With DFT (r2SCAN), we obtain for HfZrSi2 [Pmn21] a Fermi-level DOS projected onto Hf 5d orbitals (per eV per Hf atom) of 0.30, a Fermi-level DOS projected onto Zr 4d orbitals (per eV per Zr atom) of 0.34 and a Fermi-level DOS projected onto Si 3p orbitals (per eV per Si atom) of 0.059.
Calculations on Y2Ni3Ru [R-3m] with DFT (r2SCAN) yield a Fermi-level DOS projected onto Y 4d orbitals (per eV per Y atom) of 0.42, a Fermi-level DOS projected onto Ni 3d orbitals (per eV per Ni atom) of 0.70 and a Fermi-level DOS projected onto Ru 4d orbitals (per eV per Ru atom) of 0.92.
Calculations on K3Pt2O6 [R-3] with DFT (r2SCAN) yield a Fermi-level DOS projected onto Pt 5d orbitals (per eV per Pt atom) of 0.44 and a Fermi-level DOS projected onto O 2p orbitals (per eV per O atom) of 0.23.
Calculations on C15b NdMgNi4 with DFT (r2SCAN) yield a Fermi-level DOS projected onto Nd 5d orbitals (per eV per Nd atom) of 0.24 and a Fermi-level DOS projected onto Ni 3d orbitals (per eV per Ni atom) of 0.65.
With DFT (r2SCAN), we obtain for YAu3Zn9 [C2/m] a Fermi-level DOS projected onto Y 4d orbitals (per eV per Y atom) of 1.24, a Fermi-level DOS projected onto Au 5d orbitals (per eV per Au atom) of 0.093 and a Fermi-level DOS projected onto Zn 3d orbitals (per eV per Zn atom) of 0.007.
With DFT (r2SCAN), we obtain for Fr3PoF8 [I-42m] a Fermi-level DOS projected onto Po 6p orbitals (per eV per Po atom) of 0.00 and a Fermi-level DOS projected onto F 2p orbitals (per eV per F atom) of 0.042.
With DFT (r2SCAN), we obtain for Ca6Ag16P [Im-3m] a Fermi-level DOS projected onto Ca 3d orbitals (per eV per Ca atom) of 0.37, a Fermi-level DOS projected onto Ag 4d orbitals (per eV per Ag atom) of 0.040 and a Fermi-level DOS projected onto P 3p orbitals (per eV per P atom) of 0.20.
Calculations on ScNi6Ge6 [P6/mmm] with DFT (r2SCAN) yield a Fermi-level DOS projected onto Sc 3d orbitals (per eV per Sc atom) of 0.52, a Fermi-level DOS projected onto Ni 3d orbitals (per eV per Ni atom) of 0.37, a Fermi-level DOS projected onto Ge 4s orbitals (per eV per Ge atom) of 0.020 and a Fermi-level DOS projected onto Ge 4p orbitals (per eV per Ge atom) of 0.16.
With DFT (r2SCAN), we obtain for PtCuAu6 [P4/mmm] a Fermi-level DOS projected onto Pt 5d orbitals (per eV per Pt atom) of 0.27, a Fermi-level DOS projected onto Cu 3d orbitals (per eV per Cu atom) of 0.064 and a Fermi-level DOS projected onto Au 5d orbitals (per eV per Au atom) of 0.12.
Calculations on YNiAl [Pnma] with DFT (r2SCAN) yield a Fermi-level DOS projected onto Y 4d orbitals (per eV per Y atom) of 0.55, a Fermi-level DOS projected onto Ni 3d orbitals (per eV per Ni atom) of 0.30 and a Fermi-level DOS projected onto Al 3p orbitals (per eV per Al atom) of 0.42.
With DFT (r2SCAN), we obtain for Ca5PtAg4 [P4/mmm] a Fermi-level DOS projected onto Ca 3d orbitals (per eV per Ca atom) of 0.69, a Fermi-level DOS projected onto Pt 5d orbitals (per eV per Pt atom) of 0.10 and a Fermi-level DOS projected onto Ag 4d orbitals (per eV per Ag atom) of 0.028.
With DFT (r2SCAN), we obtain for FeRh5Pd2 [I4/mmm] a Fermi-level DOS projected onto Fe 3d orbitals (per eV per Fe atom) of 0.33, a Fermi-level DOS projected onto Rh 4d orbitals (per eV per Rh atom) of 1.11 and a Fermi-level DOS projected onto Pd 4d orbitals (per eV per Pd atom) of 0.79.
Calculations on NbRh4Pt2 [P1] with DFT (r2SCAN) yield a Fermi-level DOS projected onto Nb 4d orbitals (per eV per Nb atom) of 0.43, a Fermi-level DOS projected onto Rh 4d orbitals (per eV per Rh atom) of 1.37 and a Fermi-level DOS projected onto Pt 5d orbitals (per eV per Pt atom) of 0.85.
Calculations on Sc3TaFe8 [R3m] with DFT (r2SCAN) yield a Fermi-level DOS projected onto Sc 3d orbitals (per eV per Sc atom) of 0.17, a Fermi-level DOS projected onto Ta 5d orbitals (per eV per Ta atom) of 0.42 and a Fermi-level DOS projected onto Fe 3d orbitals (per eV per Fe atom) of 0.28.
With DFT (r2SCAN), we obtain for La6FeSn2 [Fm-3m] a Fermi-level DOS projected onto La 5d orbitals (per eV per La atom) of 0.74, a Fermi-level DOS projected onto La 4f orbitals (per eV per La atom) of 0.080, a Fermi-level DOS projected onto Fe 3d orbitals (per eV per Fe atom) of 0.20, a Fermi-level DOS projected onto Sn 5s orbitals (per eV per Sn atom) of 0.002 and a Fermi-level DOS projected onto Sn 5p orbitals (per eV per Sn atom) of 0.11.
Calculations on tetragonal tantalum [P42/mnm] with DFT (r2SCAN) yield a Fermi-level DOS projected onto Ta 5d orbitals (per eV per Ta atom) of 0.60.
With DFT (r2SCAN), we obtain for LaMg2Zn2Sn2 [R-3m] a Fermi-level DOS projected onto La 5d orbitals (per eV per La atom) of 0.66, a Fermi-level DOS projected onto La 4f orbitals (per eV per La atom) of 0.14, a Fermi-level DOS projected onto Zn 3d orbitals (per eV per Zn atom) of 0.005, a Fermi-level DOS projected onto Sn 5s orbitals (per eV per Sn atom) of 0.020 and a Fermi-level DOS projected onto Sn 5p orbitals (per eV per Sn atom) of 0.11.
Calculations on Sr2MnO3Br [P4/nmm] with r²SCAN+U+rVV10 yield a Fermi-level DOS projected onto Sr 4d orbitals (per eV per Sr atom) of 0.007, a Fermi-level DOS projected onto Mn 3d orbitals (per eV per Mn atom) of 0.33, a Fermi-level DOS projected onto O 2p orbitals (per eV per O atom) of 0.16 and a Fermi-level DOS projected onto Br 4p orbitals (per eV per Br atom) of 0.013.
With DFT (r2SCAN), we obtain for La3Mg3Ir2In [P-62m] a Fermi-level DOS projected onto La 5d orbitals (per eV per La atom) of 0.93, a Fermi-level DOS projected onto La 4f orbitals (per eV per La atom) of 0.095, a Fermi-level DOS projected onto Ir 5d orbitals (per eV per Ir atom) of 0.32, a Fermi-level DOS projected onto In 5s orbitals (per eV per In atom) of 0.013 and a Fermi-level DOS projected onto In 5p orbitals (per eV per In atom) of 0.95.
Calculations on Sc6InS3 [P21/m] with DFT (r2SCAN) yield a Fermi-level DOS projected onto Sc 3d orbitals (per eV per Sc atom) of 0.78, a Fermi-level DOS projected onto In 5s orbitals (per eV per In atom) of 0.017, a Fermi-level DOS projected onto In 5p orbitals (per eV per In atom) of 0.23 and a Fermi-level DOS projected onto S 3p orbitals (per eV per S atom) of 0.036.
With DFT (r2SCAN), we obtain for Ni10Ga3Al3 [Pm] a Fermi-level DOS projected onto Ni 3d orbitals (per eV per Ni atom) of 0.55, a Fermi-level DOS projected onto Ga 4s orbitals (per eV per Ga atom) of 0.035, a Fermi-level DOS projected onto Ga 4p orbitals (per eV per Ga atom) of 0.21 and a Fermi-level DOS projected onto Al 3p orbitals (per eV per Al atom) of 0.28.
Calculations on LaMo6Se4S4 [P1] with DFT (r2SCAN) yield a Fermi-level DOS projected onto La 5d orbitals (per eV per La atom) of 0.17, a Fermi-level DOS projected onto La 4f orbitals (per eV per La atom) of 0.081, a Fermi-level DOS projected onto Mo 4d orbitals (per eV per Mo atom) of 0.87, a Fermi-level DOS projected onto Se 4p orbitals (per eV per Se atom) of 0.26 and a Fermi-level DOS projected onto S 3p orbitals (per eV per S atom) of 0.26.
With r²SCAN+rVV10, we obtain for K3RaBr4 [P63/mmc] a Fermi-level DOS projected onto Ra 6d orbitals (per eV per Ra atom) of 0.33 and a Fermi-level DOS projected onto Br 4p orbitals (per eV per Br atom) of 0.006.
Calculations on CaMg9Pt2 [I41/amd] with DFT (r2SCAN) yield a Fermi-level DOS projected onto Ca 3d orbitals (per eV per Ca atom) of 0.91 and a Fermi-level DOS projected onto Pt 5d orbitals (per eV per Pt atom) of 0.22.